monoclinic Zn₃Al (C2/m, no. 12), under biaxial strain of +1% in the (010) plane by HISS -> lowest optical phonon at the zone centre (negative if imaginary) 80.00 cm⁻¹
tetragonal RbIn₄I₅ (I4/m, no. 87), under biaxial strain of +0.75% in the (001) plane by hybrid DFT (HSE06) -> lowest optical phonon at the zone centre (negative if imaginary) 18.47 cm⁻¹